{"compound": "ScPt5In2", "space_group": "No. 139", "system": "biaxial ε∥ = -1.5%, (001) plane", "method": "PBEsol", "density of states within about 0.2 eV of the Fermi level [states/eV per atom]": 0.326, "energy relative to the unstrained cell [meV/atom]": 5.140, "mean in-plane stress, positive in tension [GPa]": -3.365}
{"compound": "MoPt", "space_group": "Pmma", "system": "-1% uniaxial strain along [100]", "method": "HSE06", "theoretical band gap [eV]": 0.00}
{"compound": "Li2PdGa", "space_group": "No. 216", "method": "r2SCAN", "absorption of a small sphere in water (400 to 700 nm) [μm²/μm³]": 42, "absorption of a small sphere in water (700 to 1350 nm) [μm²/μm³]": 1.4}
{"compound": "KTiPSe5", "space_group": "No. 12", "method": "r2SCAN+rVV10", "hole mass (along c) [m_e]": 0.93, "hole mass (along b) [m_e]": 1.9, "hole mass (normal to the bc plane) [m_e]": 12}
{"compound": "V4O3F9", "space_group": "P1", "method": "r2SCAN+U", "energy above hull [meV/atom]": 3, "density [g/cm³]": 3.50}
{"compound": "Al2SiSe", "space_group": "I-42d", "method": "r2SCAN", "elastic constant (C11) [GPa]": 96.3, "elastic constant (C12) [GPa]": 51.6, "elastic constant (C13) [GPa]": 47.8, "elastic constant (C33) [GPa]": 103, "elastic constant (C44) [GPa]": 45.2, "elastic constant (C66) [GPa]": 48.5}
{"compound": "CaPdIn", "space_group": "P-62m", "method": "r2SCAN", "bulk modulus [GPa]": 69}
{"compound": "Y2Pd4AuGe3", "space_group": "P-4m2", "method": "r2SCAN", "colour CIELAB (L*)": 74, "colour CIELAB (a*)": 6, "colour CIELAB (b*)": 4, "colour CIELAB (C*)": 7}
{"compound": "In(NH3)3Cl3", "space_group": "P-1", "method": "r2SCAN+rVV10", "electrons per atom (filled shells, In 5s)": 0.7, "band centre from the valence band top (filled shells, In 5s) [eV]": -5.45, "electrons per atom (filled shells, In 5p)": 0.9, "band centre from the valence band top (filled shells, In 5p) [eV]": -2.43, "electrons per atom (filled shells, N 2p)": 4.3, "band centre from the valence band top (filled shells, N 2p) [eV]": -4.89}
{"compound": "LuBiO3", "space_group": "No. 15", "system": "point defect Bi_Lu, Wyckoff 4c, x = 0.25, y = 0.25, z = 0", "method": "HSE06", "remark": "further charges may be stable", "transition level above valence band (+2/0) [eV]": 1.71, "transition level below conduction band (+2/0) [eV]": 2.39}
{"compound": "FeOCl", "space_group": "No. 59", "method": "r2SCAN", "mean spins with what they induce (Fe) [μB]": 4.77}
{"compound": "ScNi3Al2", "space_group": "No. 191", "method": "r2SCAN", "interband ε2 (0.5 eV)": 64, "interband ε2 (0.75 eV)": 40, "interband ε2 (1 eV)": 29, "interband ε2 (1.25 eV)": 23, "interband ε2 (1.5 eV)": 21, "interband ε2 (2 eV)": 12}
{"compound": "ZnNi3B4O10", "space_group": "P1", "method": "r2SCAN+U", "electron density of states mass [m_e]": 15, "effective density of conduction states at 300 K [per cm³]": 1.5e+21, "distance to the next conduction band of its spin [eV]": 0.01, "hole mass [m_e]": 22, "hole density of states mass [m_e]": 16, "effective density of valence states at 300 K [per cm³]": 1.5e+21}
{"compound": "SrB2C2", "space_group": "No. 140", "system": "temperature: 300 K", "method": "r2SCAN", "frequency below which heat is carried in 100 nm grains (50%) [cm-1]": 319, "frequency below which heat is carried in 100 nm grains (90%) [cm-1]": 675}
{"compound": "SmCuP2", "space_group": "No. 139", "method": "r2SCAN", "interband ε2 (3 eV)": 11, "interband ε2 (5 eV)": 8.5}
{"compound": "La2Rh2In3", "space_group": "No. 12", "system": "point defect Ga_In (next to 2 In, 6 La and 4 Rh), Ga doping level: 8.33%", "method": "r2SCAN", "lattice constant a [Å]": 10.33, "lattice constant b [Å]": 4.455, "lattice constant c [Å]": 7.680, "mean distance from the doped site to its 12 nearest neighbours [Å]": 3.099, "change in volume per atom [%]": -1.161}
{"compound": "Cs2ZnOs(CN)6", "space_group": "Fm-3m", "method": "r2SCAN", "energy above hull [meV/atom]": 0.0, "cohesive energy [eV/atom]": 5.60, "density [g/cm³]": 3.76, "formation energy with spin-orbit coupling [eV/atom]": -0.258}
{"compound": "Nb6RuAlC4", "space_group": "No. 187", "method": "r2SCAN", "volume [Å³ per atom]": 13.3}
{"compound": "LiNdP4O12", "space_group": "No. 15", "system": "temperature: 300 K", "method": "r2SCAN", "cubic forces at classical thermal displacements percent of harmonic": 13, "four phonon percent of heat carrying phonons scattering": 15, "tunnelling percent of conductivity": 10}
{"compound": "Sr2Au3Ge", "space_group": "R-3m", "method": "PBEsol", "lowest optical phonon at the zone centre (negative if imaginary) [cm⁻¹]": 44.82}
{"compound": "Al8P3As4Sb", "space_group": "No. 6", "method": "r2SCAN", "lattice constant a [Å]": 6.937, "lattice constant b [Å]": 4.006, "lattice constant c [Å]": 13.28, "density [g/cm³]": 3.336, "mean distance to the nearest neighbour [Å]": 2.417, "β of the conventional cell [°]": 100.1}
{"compound": "La4MgMo2O12", "space_group": "No. 2", "method": "r2SCAN+U and HSE06", "highest polar longitudinal frequency [cm-1]": 737}
{"compound": "LiCr2TiO6", "space_group": "No. 1", "method": "r2SCAN+U", "net moment [μB per atom]": 0.50}
{"compound": "Ca4Al6O13", "space_group": "No. 217", "method": "HSE06", "theoretical band gap [eV]": 5.54}